WV3N4 (P-6m2) by DFT-r2SCAN → bulk modulus 364 GPa
Y3C5 (P4/mmm), (211) surface by DFT-r2SCAN → surface energy 1.2 J/m2
RuMgO4 (P21/c) by DFT-r2SCAN → rms displacement along one axis at 0 K (Mg) 0.051 Å, rms displacement along one axis at 0 K (Ru) 0.032 Å, rms displacement along one axis at 0 K (O) 0.054 Å
Al3Pd12Ti (P4/mmm) by DFT-r2SCAN → colour CIELAB (L*) 84, colour CIELAB (a*) -2, colour CIELAB (b*) 4, colour CIELAB (C*) 5